Crystal, Symmetry, Theory, Remark, Result
AgAlCu2, P3m1, SevenNet-l3i5 (machine-learned potential), -, volume of the conventional unit cell (Z = 3) 169.0 Å³
In7P5Sb2, R3m, PBEsol, -, "volume of the conventional unit cell (hexagonal axes, 42 atoms) 1170 Å³"
CuHfNS, P4/nmm, r²SCAN, -, unit cell volume 114.2 Å³; number of formula units Z 2
CeRuSi3, I4mm, r²SCAN, -, unit-cell volume (10 atoms) 173.2 Å³
CoPt, Pmma, PBEsol, -, unit cell volume (4 atoms) 51.99 Å³
NaAg15Ga16Te8S24, P1, r²SCANh, -, unit cell volume 1509 Å³; number of atoms in the cell 64
SrSnO3, Imma, r²SCAN, -, cell volume (Z = 4) 266.7 Å³
elpasolite Cs2I6LaLi, -, HSE06, -, cell volume (Z = 4) 1844 Å³; volume per atom 46.10 Å³
Au2MgScSi2, P-6m2, r²SCAN, -, unit cell volume 104.9 Å³; number of atoms in the cell 6
BaCuOS, Pmmm, HSE12s, -, volume of the conventional unit cell 80.37 Å³; number of atoms in the cell 4
CaMgSi, P4/nmm, r²SCAN, -, unit cell volume 139.8 Å³; number of formula units Z 2; volume per atom 23.30 Å³
NVW, P4/nmm, r²SCAN, -, cell volume V (Z = 2) 66.60 Å³; volume per atom 11.10 Å³
CuZr2, C2/m, EAM (force field), -, volume of the unit cell 234.1 Å³; number of formula units Z 4
half-Heusler LiPZn, -, PBE, -, volume of the unit cell (Z = 4) 190.4 Å³; volume per atom 15.87 Å³
O4PbTh, Pca21, HSE06+D3, -, conventional cell volume 332.2 Å³; number of formula units Z 4
Si5Sn3, R3m, MACE-MPA-0 (machine-learned potential), -, "cell volume V (hexagonal axes, 24 atoms) 616.5 Å³"
O6PbTi2, C2/m, r²SCAN, -, unit-cell volume 217.1 Å³; number of formula units Z 2; volume per atom 12.06 Å³
AsMn3Rh, P-4m2, LDA, doubtful: it relaxed to a cell whose proportions differ from the given one's by over 8%, volume of the conventional unit cell 75.54 Å³; number of formula units Z 1
Cu2PdAuSn2, P4/nmm, PET-OMat-S (machine-learned potential), -, unit-cell volume (12 atoms) 215.3 Å³; volume per atom 17.94 Å³
Hf2N10Zr7, R-3m, r²SCAN, -, "cell volume (hexagonal axes, 57 atoms) 697.7 Å³; volume per atom 12.24 Å³"
ThMn12-type Fe12Y, I4/mmm, r²SCAN, -, cell volume V (26 atoms) 342.9 Å³
CrCu2Se4Si, Fmm2, PBEsol, -, volume of the unit cell 670.1 Å³; number of formula units Z 4
Br2F6Ru, P-1, r²SCAN+rVV10, -, cell volume 295.7 Å³; number of formula units Z 2
FeIrNiRh, Pmm2, r²SCAN, -, volume of the unit cell (4 atoms) 51.08 Å³
Al4AsPSb2, Amm2, WC, -, unit cell volume 408.2 Å³; number of atoms in the cell 16
BNa3Se3, C2/c, r²SCAN+D3(BJ), -, unit cell volume (28 atoms) 630.2 Å³
O3PbZr, P4mm, r²SCAN, -, cell volume (Z = 1) 73.14 Å³
Al3InP4, P-43m, GFN1-xTB (tight binding), -, volume of the conventional unit cell (8 atoms) 181.2 Å³; volume per atom 22.65 Å³
AgInS2, R-3m, r²SCAN+rVV10, -, "unit cell volume (hexagonal axes, Z = 3) 235.6 Å³"
Co5Pd4, I4/mmm, r²SCAN, -, volume of the unit cell (Z = 2) 231.6 Å³; volume per atom 12.87 Å³
Pb2Pt, Fm-3m, r²SCAN, -, cell volume V 308.3 Å³; number of atoms in the cell 12
Bi3O4S4Sb, Amm2, HSE06, -, volume of the conventional unit cell (Z = 2) 442.4 Å³